First-principles data

Q: What does PBEsol give for Mg₂RhAu₄ (I4/mmm, tetragonal)?
A: The unit-cell volume is 247.9 Å³, the number of formula units Z is 2 and the volume per atom is 17.70 Å³.

Task: estimate the HSE06+D3 result for Sr₃ZnPtO₆ (R3̄c, rhombohedral).
Answer: unit-cell volume (hexagonal axes, 66 atoms) 863.9 Å³

Q: What does r2SCAN+rVV10 give for MoOClF (Immm)?
A: The unit-cell volume is 267.5 Å³ and the number of atoms in the cell is 16.

Task: estimate the PET-MAD-S 1.6 (machine-learned potential) result for MgCd2Y4Ag (I4mm).
Answer: unit-cell volume 825.2 Å³, number of atoms in the cell 32 and volume per atom 25.79 Å³

Q: What does r2SCAN+U give for Mg₃FeSi₂O₈ (P2₁/c, monoclinic)?
A: The unit-cell volume (Z = 2) is 294.0 Å³ and the volume per atom is 10.50 Å³.

Task: estimate the MACE-MPA-0 (machine-learned potential) result for Ag₃Pd₅ (Imm2, orthorhombic).
Answer: unit-cell volume 262.2 Å³ and number of formula units Z 2

Task: estimate the EAM (force field) result for AuCu (I4₁/amd, tetragonal).
Answer: unit-cell volume 113.0 Å³, number of formula units Z 4 and volume per atom 14.13 Å³

Task: estimate the SevenNet-0 (machine-learned potential) result for NiAl3 (Pnma).
Answer: unit-cell volume (Z = 4) 235.9 Å³ and volume per atom 14.74 Å³

Q: What does r2SCAN+rVV10 give for Sb2Se3 (P21/c)?
A: The unit-cell volume is 573.4 Å³ and the number of atoms in the cell is 20.

Task: estimate the r²SCAN result for InGaAlN₃ (P3m1, trigonal).
Answer: unit-cell volume (Z = 1) 74.54 Å³

Q: What does PBE give for LaAlSi (P6̄m2, hexagonal)?
A: The unit-cell volume (3 atoms) is 68.90 Å³ and the volume per atom is 22.97 Å³.

Q: What does SevenNet-l3i5 (machine-learned potential) give for K₂Cd₂STe₂ (C2/m, monoclinic)?
A: The unit-cell volume (14 atoms) is 491.4 Å³.

Task: estimate the MACE-MPA-0 (machine-learned potential) result for CsI₃ (Pnma, orthorhombic).
Answer: unit-cell volume (Z = 4) 859.8 Å³ and volume per atom 53.74 Å³

Q: What does r2SCAN+rVV10 give for LaMgAl (Imma, orthorhombic)?
A: The unit-cell volume is 295.1 Å³ and the number of atoms in the cell is 12.

Task: estimate the r²SCAN result for Ta₂Pd₁₈In₃Ga (I4/mmm, tetragonal).
Answer: unit-cell volume 742.6 Å³ and number of formula units Z 2

Q: What does AM05 give for Cu₂CdSnS₂Se₂ (C2, monoclinic)?
A: The unit-cell volume is 360.6 Å³ and the number of formula units Z is 2.

Task: estimate the r²SCAN result for anatase TiO2 (I41/amd).
Answer: unit-cell volume 136.8 Å³ and number of formula units Z 4

Task: estimate the r²SCAN result for Ti₂MoPt (Fm3̄m, cubic).
Answer: unit-cell volume 245.0 Å³ and number of formula units Z 4

Task: estimate the PBEsol result for YScAu4 (C2/m).
Answer: unit-cell volume (Z = 2) 228.4 Å³ and volume per atom 19.03 Å³

Q: What does r²SCAN give for SrGaSbO (R3m)?
A: The unit-cell volume (hexagonal axes) is 284.8 Å³ and the number of atoms in the cell is 12.

Q: What does r2SCAN+rVV10 give for Pd2BiPo (P-6m2)?
A: The unit-cell volume (Z = 1) is 90.96 Å³.

Q: What does r2SCAN+SOC give for Ta₄AuSiC₂ (P6̄m2, hexagonal)?
A: The unit-cell volume (8 atoms) is 113.8 Å³.

Q: What does r²SCAN give for MnCu2Al Heusler alloy (Fm-3m)?
A: The unit-cell volume is 206.4 Å³ and the number of atoms in the cell is 16.

Task: estimate the PBEsol result for ordered Cd₀.₈Zn₀.₂S (I4̄m2, tetragonal).
Answer: unit-cell volume (20 atoms) 472.0 Å³

Q: What does r²SCAN give for ScRhGe (Ima2)?
A: The unit-cell volume is 588.6 Å³ and the number of formula units Z is 12.

Q: What does optB86b-vdW give for Ti2InO (P63/mmc)?
A: The unit-cell volume (Z = 2) is 114.4 Å³.

Task: estimate the PBEsol result for Rb5AgO2Te (P4/mmm).
Answer: unit-cell volume (Z = 1) 298.5 Å³

Q: What does r²SCAN give for NdScTe₃ (Cmcm, orthorhombic)?
A: The unit-cell volume is 615.6 Å³ and the number of formula units Z is 4.

Q: What does r²SCAN give for Sc2RuAl (Fm-3m)?
A: The unit-cell volume is 283.2 Å³, the number of formula units Z is 4 and the volume per atom is 17.70 Å³.

Task: estimate the r²SCAN result for Sr₂Al₆O₁₁ (Pnnm, orthorhombic).
Answer: unit-cell volume 899.8 Å³ and number of formula units Z 4

Q: What does N12 give for AgInSTe (I2₁2₁2₁, orthorhombic)?
A: The unit-cell volume is 454.2 Å³, the number of formula units Z is 4 and the volume per atom is 28.39 Å³.

Task: estimate the PBEsol result for HgMoN₂ (P6₃mc, hexagonal).
Answer: unit-cell volume 97.89 Å³ and number of atoms in the cell 8